At the r2SCAN with spin–orbit coupling level, free carriers (electrons) in Bi1 Cu1 Yb1 (space group P6₃mc) (remark: The undoped crystal's own electrons and holes change the coefficient by 10 μV/K or more up to 10²¹ per cm³ at 300 K, up to 10²¹ at 600 K and up to 10²¹ at 900 K, and the second set's often at heavier doping and lower temperature too. Those values hang on the overlap, and on giving electrons and holes the same relaxation time. r2SCAN can close a real gap. HSE06 gives these bands no gap) shows a highest power factor over relaxation time (300 K) of 16 ×10¹⁰ W/(m K² s), a highest power factor over relaxation time (600 K) of 43 ×10¹⁰ W/(m K² s) and a highest power factor over relaxation time (900 K) of 63 ×10¹⁰ W/(m K² s).
According to r²SCAN, K3Na2AlF9 (space group P-3m1) has a states at the Fermi level of 0.24 per eV per atom.
According to r²SCAN, Eu1 Mn1 S3 Tl1 (space group P2₁/m) has a states at the Fermi level of 0.54 per eV per atom.
According to r2SCAN+rVV10, P63/mmc Zn(0001) on I-42m Cu2ZnSiTe4(110) (remark: this method failed a lab check: work of separation) has a work of separation of 0.61 J/m².
At the r2SCAN0 level, HfF4 (space group P42/m) shows a calculated least direct gap of 9.57 eV, a density of 7.20 g/cm³ and an energy above competing phases of -4180 meV/atom. As measured, HfF4 (monoclinic, C2/c) has a density of 7.13 g/cm³.
According to r²SCAN, Ag1 Cu2 Sb1 Se4 (space group I4̄2m) has an electrons per atom (filled shells, Sb 5p) of 2.6, an electrons per atom (filled shells, Se 4p) of 4.7 and a band centre from the Fermi level (filled shells, Se 4p) of -3.69 eV.
According to r2SCAN with HSE06 band edges, an In vacancy (V_In) in Cu2 Ga1 In1 O4 (space group P3̄m1) (in the growth that favours it most) (remark: further charges may be stable) has a formation energy with Fermi level in mid gap of 3.41 eV.
According to r2SCAN with spin–orbit coupling, Mn1 Ni4 (space group I4/m) has an orbital moments (spins along c, Ni) of 0.042 μB and an orbital moments (spins along a, Ni) of 0.046 μB.
According to GGA-PBEsol, V3Se (space group Pm-3n) has a bulk modulus of 203 GPa.
According to r²SCAN, Pd6 Si1 Y2 (space group Fm3̄m) has an electrons per atom (filled shells, Y 4d) of 1.8, a band centre from the Fermi level (filled shells, Y 4d) of -3.30 eV, an electrons per atom (filled shells, Pd 4d) of 9.3, a band centre from the Fermi level (filled shells, Pd 4d) of -3.49 eV, an electrons per atom (filled shells, Si 3p) of 2.9 and a band centre from the Fermi level (filled shells, Si 3p) of -4.14 eV.
At the r2SCAN+rVV10 level, Cu2 Na2 Se4 Ti1 (space group P4₂/mcm) shows a volume of 22.0 Å³ per atom.
According to r²SCAN, Ba3 O12 Sb2 Sr1 Y2 (space group R3) (remark: without LO-TO splitting) has a top optical phonon of 756 cm⁻¹.
At the r2SCAN+rVV10 level, Co1 Mn1 Se2 (space group P4̄m2) (remark: doubtful: it relaxed to a cell whose proportions differ from the given one's by over 8%; without LO-TO splitting) shows a top optical phonon of 251 cm⁻¹.
According to r²SCAN, Hf2Rh2Cu2InAl (space group P-4m2) has a field gradient Vzz (Al) of 0.21 ×10²¹ V/m², a field gradient's asymmetry (Al) of 0.00, a quadrupole coupling size (Al) of 0.735 MHz and a highest NQR line (Al) of 0.220 MHz.
At the r²SCAN level, the (312̄) As1 Ge1 P1 Zn1 surface (space group Cc) shows a surface energy of 0.84 J/m².
At the HSE level, Cl1 I2 Sb1 (space group Imm2) shows a calculated least direct gap of 2.52 eV, a calculated band gap with spin-orbit coupling of 2.09 eV and a calculated least direct gap with spin-orbit coupling of 2.31 eV.
According to r2SCAN+U, namansilite (NaMnSi₂O₆) has an effective density of valence states at 300 K of 3.4e+20 per cm³, a distance to the next valence band of its spin of 0.22 eV and a distance to the valence top of the other spin of 1.32 eV.
At the GGA-PBEsol level, Mo1 Si1 Tc2 (space group P4/mmm) shows a volume of 13.7 Å³ per atom.
At the r²SCAN level, Mo on the Cu site (Mo_Cu) in stannite Cu₂HgSnSe₄ (space group I4̄2m) (1 in 8) shows a lattice constant a of 5.875 Å, a lattice constant c of 11.71 Å, a mean distance from the doped site to its 4 nearest neighbours of 2.425 Å and a change in volume per atom of 2.338 %.
At the r²SCAN level, Au2 Bi1 Pd1 (space group Pmmn) shows an interband ε2 (3 eV) of 13 and an interband ε2 (5 eV) of 6.4.
According to r²SCAN, S4 Sr1 Y3 (space group Cmmm) has a mean Bader basin volume (Sr) of 17.3 Å³, a mean Bader basin volume (Y) of 15.7 Å³ and a mean Bader basin volume (S) of 28.6 Å³.
At the GGA-PBEsol level, MoC (space group Cmcm) (remark: without LO-TO splitting) shows a top optical phonon of 564 cm⁻¹.
According to BLYP, Cs2 Hg1 P2 Rb2 (space group R3̄m) has a volume of 46.2 Å³ per atom.
At the HSE06+D3(BJ) level, Al4 C1 Cl6 O1 (space group R3m) shows a calculated smallest direct gap of 3.349 eV.
At the r2SCAN+rVV10 level, Eu1 Pb1 Te2 (space group P4/mmm) shows a largest spin moment within a sphere of 6.89 μB.
According to r²SCAN, Au2 Pt1 Sn4 (space group C2/m) has a states at Fermi level with spin-orbit coupling of 0.34 per eV per atom.
At the r2SCAN+rVV10 level, Cs2ScGaS4 (space group Fddd) shows an electrons per atom (filled shells, S 3p) of 4.8 and a band centre from the valence band top (filled shells, S 3p) of -1.36 eV.
At the HSE level, Fe9 O10 (space group P1̄) shows an energy of formation of -1.57 eV per atom.
At the r²SCAN level, Ca1 La1 Ni10 (space group Pmmm) shows a field gradient Vzz (Ca) of 2.49 ×10²¹ V/m², a field gradient's asymmetry (Ca) of 0.00, a quadrupole coupling size (Ca) of 2.46 MHz, a highest NQR line (Ca) of 0.527 MHz, a field gradient Vzz (La) of 6.46 ×10²¹ V/m² and a field gradient's asymmetry (La) of 0.07.
At the r²SCAN level, Ag1 Al1 O4 Zn2 (space group I4̄2m) (remark: without LO-TO splitting) shows a top optical phonon of 733 cm⁻¹.
According to r2SCAN+rVV10 and PBEsol, Cs1 Gd1 Te4 (space group P4/nbm) has a strongest infrared line of 124 cm-1, a strongest infrared line's intensity of 344 km/mol, a total infrared intensity of 443 km/mol and a highest polar longitudinal frequency of 168 cm-1.
According to r²SCAN, Cd1 Te4 Zn3 (space group P4̄3m) has a Frohlich mass (hole) of 0.54 m_e and a Frohlich mass (electron) of 0.11 m_e.